trigonal HgBe₇S₅Se₃ (space group P3m1) by HSE06+BSE => Eb (lowest direct exciton) 0.367 eV, lowest optically allowed excitonic transition energy 1.707 eV
double perovskite Sr₂AlTaO₆, +3% (110) biaxial strain, out-of-plane dimension fixed by HSE06+BSE => Eb (lowest direct exciton) 0.680 eV, n at 589 nm including e–h interaction 2.123
fluorite-type MgF₂ (space group Fm3̄m) by HSE06+BSE => Eb (lowest direct exciton) 1.361 eV, lowest optically allowed excitonic transition energy 8.031 eV, n at 589 nm including e–h interaction 1.472; vs measured: MgF2 (P42/mnm): refractive index = 1.38 (at 500 nm)
HBr phase III (space group Cmc21), at 1.5 GPa by G0W0+BSE => Eb (lowest direct exciton) 0.804 eV, lowest optically allowed excitonic transition energy 6.249 eV, n at 589 nm including e–h interaction 1.855
rhombohedral CsNa₂BiBr₆ (space group R3), ε_biax = -2.4% in the (0001) plane by HSE06+BSE => Eb (lowest direct exciton) 1.172 eV, lowest optically allowed excitonic transition energy 3.370 eV, n at 589 nm including e–h interaction 2.160
CBr3F3Ge (space group C2/m) by HSE06+BSE => Eb (lowest direct exciton) 2.222 eV, lowest optically allowed excitonic transition energy 3.181 eV, n at 589 nm including e–h interaction 1.752
rhombohedral BN, +1.5% (0001) biaxial strain, out-of-plane dimension fixed by HSE06+BSE => Eb (lowest direct exciton) 0.822 eV, lowest optically allowed excitonic transition energy 5.091 eV, n at 589 nm including e–h interaction 2.225; vs measured: unstrained BN (hBN, P63/mmc): exciton binding energy = 149 meV (single crystal, optical absorption and cathodoluminescence); unstrained BN (zincblende, F-43m): refractive index = 2.1 (300 K)
trigonal SrMg₂P₂O₈ (space group P3̄) by HSE06+BSE => Eb (lowest direct exciton) 1.174 eV, lowest optically allowed excitonic transition energy 5.513 eV, n at 589 nm including e–h interaction 1.627
beta-cristobalite SiO2 (space group I-42d), +0.8% biaxial strain in the (001) plane by HSE06+BSE => Eb (lowest direct exciton) 1.386 eV, n at 589 nm including e–h interaction 1.546; vs measured: unstrained SiO2 (amorphous): refractive index = 1.458 (visible); unstrained SiO2 (α-quartz, P3121): exciton binding energy = 0.6 eV (single crystal, approximate, absorption edge minus first exciton peak)
zinc-blende BeO by HSE06+BSE => Eb (lowest direct exciton) 0.630 eV, lowest optically allowed excitonic transition energy 8.846 eV, n at 589 nm including e–h interaction 1.821; vs measured: BeO (hexagonal, P63mc): refractive index = 1.719 (293 K); BeO (wurtzite, P63mc): exciton binding energy = 175 meV
cubic GeN₂ (space group Pa3̄), with the lattice vectors of SiN₂ by HSE06+BSE => Eb (lowest direct exciton) 0.361 eV, n at 589 nm including e–h interaction 2.347
wurtsalt ZnZrN₂ (space group P3m1) by HSE06+BSE => Eb (lowest direct exciton) 0.251 eV, n at 589 nm including e–h interaction 2.985
CH4N2Se (space group Pmc21), at 2 GPa by HSE06+BSE => Eb (lowest direct exciton) 0.803 eV, n at 589 nm including e–h interaction 2.123
monoclinic SnHfSi₂O₈ (space group C2/m), with the lattice vectors of SnGeSi₂O₈ by HSE06+BSE => Eb (lowest direct exciton) 0.452 eV, n at 589 nm including e–h interaction 1.963
tetragonal LiAgSO₄ (space group I4̄) by HSE06+BSE => Eb (lowest direct exciton) 1.962 eV, n at 589 nm including e–h interaction 1.665
SrLa2HfO6 (space group R-3) by HSE06+BSE (remark: doubtful) => Eb (lowest direct exciton) 0.724 eV, lowest optically allowed excitonic transition energy 5.183 eV, n at 589 nm including e–h interaction 2.119
tetragonal Ca₂ZrSiO₆ (space group P4/mmm), superlattice with 1/1 periodicity by HSE06+BSE => Eb (lowest direct exciton) 0.652 eV, lowest optically allowed excitonic transition energy 4.846 eV, n at 589 nm including e–h interaction 2.105
triclinic C₆H₈B₂O₄ (space group P1̄) by HSE06+BSE => Eb (lowest direct exciton) 1.373 eV, lowest optically allowed excitonic transition energy 2.870 eV, n at 589 nm including e–h interaction 1.910
CsTiO6Cl (space group P312), -1.2% biaxial strain in the (0001) plane by HSE06+BSE => Eb (lowest direct exciton) 1.139 eV
Y2TaNbO8 (space group C2) by HSE06+BSE => Eb (lowest direct exciton) 1.126 eV, lowest optically allowed excitonic transition energy 4.970 eV, n at 589 nm including e–h interaction 2.193
ferroelectric orthorhombic HfO₂, ε_biax = -1% in the (001) plane by HSE06+BSE => Eb (lowest direct exciton) 0.551 eV, n at 589 nm including e–h interaction 2.254; vs measured: unstrained HfO2 (phase not stated): refractive index = 1.95 (infrared)
RbPF6 (space group C2/m) by HSE06+BSE => Eb (lowest direct exciton) 3.225 eV, lowest optically allowed excitonic transition energy 7.853 eV, n at 589 nm including e–h interaction 1.374
rhombohedral Mg₃ZnO₄ (space group R3̄m), ε_[11̄00] = -0.8%, uniaxial by HSE06+BSE => Eb (lowest direct exciton) 0.581 eV, n at 589 nm including e–h interaction 1.897
monoclinic K₂H₂S (space group C2/c) by G0W0+BSE => Eb (lowest direct exciton) 1.123 eV, lowest optically allowed excitonic transition energy 5.142 eV, n at 589 nm including e–h interaction 1.869
KB2NbO6 (space group R-3) by G0W0+BSE => Eb (lowest direct exciton) 1.314 eV, lowest optically allowed excitonic transition energy 4.525 eV, n at 589 nm including e–h interaction 1.862
rhombohedral Na₂LiWO₃F₃ (space group R3) by G0W0+BSE => Eb (lowest direct exciton) 3.390 eV, lowest optically allowed excitonic transition energy 5.864 eV, n at 589 nm including e–h interaction 1.621
cristobalite-type GeO₂ (space group P4₁2₁2), ε_biax = +1.6% in the (100) plane by HSE06+BSE => Eb (lowest direct exciton) 1.034 eV, n at 589 nm including e–h interaction 1.733; vs measured: unstrained GeO2 (amorphous): refractive index = 1.607 (at 589 nm)
triclinic Si₄S₇O (space group P1) by HSE06+BSE => Eb (lowest direct exciton) 0.610 eV, n at 589 nm including e–h interaction 2.385
tetragonal InNbO₄ (space group I4₁/a) by HSE06+BSE => Eb (lowest direct exciton) 0.456 eV, n at 589 nm including e–h interaction 2.279
thortveitite-type Mg₂As₂O₇ by HSE06+BSE => Eb (lowest direct exciton) 1.013 eV, lowest optically allowed excitonic transition energy 4.381 eV, E_onset (α = 10 μm⁻¹) 4.261 eV, optical reflectance for 589 nm light 8.468 %, real part of the complex refractive index at 589 nm 1.821
cubic BaSrAlNbO₆ (space group F4̄3m) by HSE06+BSE => Eb (lowest direct exciton) 0.771 eV, n at 589 nm including e–h interaction 2.236
Cs2SrCdCl6 (space group Fm-3m) by HSE06+BSE => Eb (lowest direct exciton) 0.931 eV, n at 589 nm including e–h interaction 1.808